[r2SCAN] palladium boride (Pd5B2) (C2/c): intraband plasma energy at the r2SCAN level = 4.26 eV, r2SCAN resistivity of a square wire of width 8 nm at 300 K = 33.8 μΩ cm, Ziman resistivity ρ_e-ph at T = 77 K (r²SCAN) = 3.07 μΩ cm, Drude relaxation time at 300 K (r2SCAN) = 14.0 fs, phonon-limited temperature coefficient of resistivity α (300 K) = 0.378 % per K, ρ_max/ρ_min over crystal directions in r2SCAN = 1.32